Computed values

Electrons in InScS2 (R3m, no. 160) was studied in HSE06 + spin-orbit coupling, where its highest power factor normalised by the relaxation time at 300 K with a Seebeck coefficient of magnitude no less than 100 microvolts per K equals 18 ×10¹⁰ W/(m K² s).

Within HSE06 + spin-orbit coupling, holes in rock-salt BaTe is found to have a maximum power factor per unit relaxation time (PF/τ) at 300 K of 6.4 ×10¹⁰ W/(m K² s), a maximum power factor per unit relaxation time (PF/τ) at 600 K of 25 ×10¹⁰ W/(m K² s) and a maximum power factor per unit relaxation time (PF/τ) at 900 K of 48 ×10¹⁰ W/(m K² s).

Within r2SCAN + spin-orbit coupling, holes in ordered Mg0.5Zn0.5O (R-3m, no. 166) is found to have a maximum power factor per unit relaxation time (PF/τ) at 300 K of 47 ×10¹⁰ W/(m K² s), a maximum power factor per unit relaxation time (PF/τ) at 600 K of 110 ×10¹⁰ W/(m K² s) and a maximum power factor per unit relaxation time (PF/τ) at 900 K of 140 ×10¹⁰ W/(m K² s).

Electrons in TmTlSe2 (R-3m, no. 166) was studied in HSE, where its maximum power factor per unit relaxation time (PF/τ) at 300 K equals 15 ×10¹⁰ W/(m K² s), its maximum power factor per unit relaxation time (PF/τ) at 600 K equals 41 ×10¹⁰ W/(m K² s) and its maximum power factor per unit relaxation time (PF/τ) at 900 K equals 79 ×10¹⁰ W/(m K² s).

Within HSE06 + spin-orbit coupling, holes in GaBa2LiS4 (P2_1/m, no. 11) is found to have a maximum power factor per unit relaxation time (PF/τ) at 300 K of 8.7 ×10¹⁰ W/(m K² s), a maximum power factor per unit relaxation time (PF/τ) at 600 K of 19 ×10¹⁰ W/(m K² s) and a maximum power factor per unit relaxation time (PF/τ) at 900 K of 28 ×10¹⁰ W/(m K² s).

Holes in pyrite-type NiAs2 was studied in HSE06 + spin-orbit coupling, where its maximum power factor per unit relaxation time (PF/τ) at 300 K equals 15 ×10¹⁰ W/(m K² s), its maximum power factor per unit relaxation time (PF/τ) at 600 K equals 45 ×10¹⁰ W/(m K² s) and its maximum power factor per unit relaxation time (PF/τ) at 900 K equals 66 ×10¹⁰ W/(m K² s).

Within r2SCAN + spin-orbit coupling, holes in ZnBaB2O5 (C2, no. 5) is found to have a maximum power factor per unit relaxation time (PF/τ) at 300 K of 17 ×10¹⁰ W/(m K² s), a maximum power factor per unit relaxation time (PF/τ) at 600 K of 25 ×10¹⁰ W/(m K² s) and a maximum power factor per unit relaxation time (PF/τ) at 900 K of 24 ×10¹⁰ W/(m K² s).

Holes in Hg3Te2Cl2 (I2_13, no. 199) was studied in r2SCAN + spin-orbit coupling, where its maximum power factor per unit relaxation time (PF/τ) at 300 K equals 28 ×10¹⁰ W/(m K² s), its maximum power factor per unit relaxation time (PF/τ) at 600 K equals 36 ×10¹⁰ W/(m K² s) and its maximum power factor per unit relaxation time (PF/τ) at 900 K equals 37 ×10¹⁰ W/(m K² s).